Simulation summary

Calculations on Ti3Mo13 [Amm2] with MACE-MPA-0 (machine-learned potential) yield a lowest optical phonon at the zone centre (negative if imaginary) of 140.5 cm⁻¹.
Calculations on Cl6Cs2RbRh [Fm-3m] with r²SCAN yield a lowest optical phonon at the zone centre (negative if imaginary) of 10.27 cm⁻¹, a mean electronic relative permittivity of 2.916, a long-wavelength refractive index (mean over directions) of 1.708 and a birefringence (extraordinary less ordinary index) of 0.000.
Calculations on HI2K [I4/mcm] with r2SCAN+D4 yield a lowest optical phonon at the zone centre (negative if imaginary) of 30.18 cm⁻¹, a mean electronic relative permittivity of 3.389, a long-wavelength refractive index (mean over directions) of 1.841 and a birefringence (extraordinary less ordinary index) of -0.270.
Calculations on Ag2Al3Co [P4/mmm] with HSE yield a lowest optical phonon at the zone centre (negative if imaginary) of 67.12 cm⁻¹.